hexagonal Cr2(NH3)6(NH2)3I3 (space group P63/mmc) | r2SCAN+rVV10 | energy above the hull (EAH): 0.0 meV per atom | atomisation energy per atom: 3.46 eV per atom | ρ: 2.44 g/cm³ | heat of formation with spin-orbit effects included: -0.537 eV per atom
monoclinic Ca5MnBr12 (space group C2/m) | r2SCAN+U+rVV10 | energy above the hull (EAH): 8 meV per atom | ρ: 3.58 g/cm³
monoclinic Sn3WO6 (space group C2/c) | r2SCAN+rVV10 | energy above the hull (EAH): 35 meV per atom | atomisation energy per atom: 5.39 eV per atom | ρ: 6.50 g/cm³ | heat of formation with spin-orbit effects included: -1.783 eV per atom
rhombohedral Cs3Y2(NH2)9 (space group R-3c) | r2SCAN meta-GGA | energy above the hull (EAH): 0.0 meV per atom | atomisation energy per atom: 3.58 eV per atom | ρ: 3.07 g/cm³